Computed values

Compound & Space group & System & Functional & Remark & Surface energy γ [J/m²] \\
\hline
(100) tetragonal Sn$_{2}$Ni$_{2}$Th surface & No. 129 & spin-paired calculation & r2SCAN & - & 1.3 \\
(0001) trigonal Al$_{2}$Ti$_{6}$O surface & No. 164 & 18.5 Å thick film & GAM & doubtful: it includes the strain energy of another functional's geometry & 2.8 \\
(211) orthorhombic CoMnB surface & No. 51 & - & r2SCAN & - & 2.9 \\
(100) orthorhombic GaCsP surface & No. 71 & 7.7 Å thick film & HSE06 & doubtful: it includes the strain energy of another functional's geometry & 0.6 \\
(310) monoclinic Sb$_{2}$S$_{3}$O$_{10}$ surface & No. 15 & - & r2SCAN & - & 0.2 \\
(010) orthorhombic Zr$_{2}$HfN surface & No. 36 & top layer Zr, then Hf & r2SCAN & - & 1.8 \\
La7Ru3 & Pnma & (121) surface & r²SCAN+rVV10 & - & 0.9 \\
(110) monoclinic Fe$_{7}$Ge surface & No. 12 & - & r²SCAN+rVV10 & - & 2.6 \\